Computed values

With DFT (r2SCAN), we obtain for tetragonal Pd6Pt2ZnCd3 [I4mm] a volume of the unit cell of 378.0 Å³ and a number of formula units Z of 2. Calculations on rhombohedral La2NiZn [R3m] with AM05 yield a cell volume (hexagonal axes, 12 atoms) of 286.1 Å³ and a volume per atom of 23.85 Å³. Calculations on Rb2ZrCl6 [I4/m] with SCAN+rVV10 yield a volume of the conventional unit cell of 505.6 Å³ and a number of atoms in the cell of 18. Calculations on trigonal ScAl3S4F4 [P3m1] with DFT (LDA) (remark: doubtful: it relaxed to a cell whose proportions differ from the given one's by over 8%) yield a cell volume V (12 atoms) of 222.7 Å³.